PBEsol gives Cu2HgSnSe4 in Fmm2 a volume of the unit cell (Z = 4) of 774.9 Å³ and a volume per atom of 24.22 Å³.

r²SCAN predicts that VTa4MoC6 in P-3m1 has a volume of the unit cell (12 atoms) of 127.8 Å³.